Computed values

Within vdW-DF3-opt2, OsW17S36 (space group Amm2) is found to have a unit cell volume (Z = 2) of 1931 Å³ and a volume per atom of 17.88 Å³.